| compound | space group | system | functional | remark | result | observed |
|---|---|---|---|---|---|---|
| Fe13Tc3(102) surface | #38 | - | DFT (r2SCAN) | - | γ_surf 2.76 J m-2 | - |
| BaBiCuF7 | P21/c | - | DFT (r2SCAN) | the magnetic order is undecided | largest site-resolved magnetic moment 0.77 Bohr magnetons; spontaneous magnetization 0.08 T; energy by which FM order is favored over the best competing order 0.0 meV per magnetic atom | - |
| Zn2As2O7 | C2/c | As vacancy, site 8f at 0.1 0.0 0.31 | r²SCAN with HSE06 band edges | - | number of unpaired electrons (q = +3) 0.00; number of unpaired electrons (q = +2) 1; number of unpaired electrons (q = +1) 0.00; number of unpaired electrons (q = -1) 2; number of unpaired electrons (q = -2) 1; number of unpaired electrons (q = -3) 0.00 | - |
| TiSi2(001) [Fddd] grown on CaGa2As2(10-14) | - | - | r²SCAN+rVV10 | - | d_min (film–substrate) 2.48 Å; interfacial dipole energy 0.21 eV | - |
| Sc2TeS2 | Immm | electrons | HSE06 with spin–orbit coupling | - | thermopower S with 1e+18 carriers/cm³ at 300 K -486 uV/K; thermopower S with 1e+19 carriers/cm³ at 300 K -291 uV/K; thermopower S with 1e+20 carriers/cm³ at 300 K -120 uV/K; thermopower S with 1e+21 carriers/cm³ at 300 K -47 uV/K | - |
| SnZr2 | #129 | - | DFT (PBEsol) | without LO-TO splitting | highest Γ-point phonon frequency 239 cm^-1 | - |
| cattierite (CoS2) | - | - | DFT (r2SCAN) | - | calculated density 4.84 g cm⁻³; energy relative to competing phases -30 meV per atom; cohesive energy 3.98 eV/atom | density 4.82 g/cm³ (cattierite, from X-ray cell) |
| Ni2SrK3F9 | #164 | - | hybrid DFT (HSE06) | - | theoretical band gap E_g 6.52 eV | - |
| Cs3LaAc2S6 | C2/m | - | r²SCAN+rVV10 | - | second-order elastic constant C46 8.4 GPa | - |
| W2Mo2Ru3Pt | Cmm2 | - | DFT (PBEsol) | - | bulk modulus 316 GPa | - |
| Sn2Al3PdY3 | #189 | - | DFT (r2SCAN) | - | interband part of Im ε(ω) at a photon energy of 0.5 eV 29; interband part of Im ε(ω) at a photon energy of 0.75 eV 14; interband part of Im ε(ω) at a photon energy of 1 eV 19; interband part of Im ε(ω) at a photon energy of 1.25 eV 21; interband part of Im ε(ω) at a photon energy of 1.5 eV 27; interband part of Im ε(ω) at a photon energy of 2 eV 18 | - |
| MgHfPd2Ga2 | P-3m1 | - | DFT (r2SCAN) | - | ε′(633 nm) -3.0; ε_2 at 633 nm 16 | - |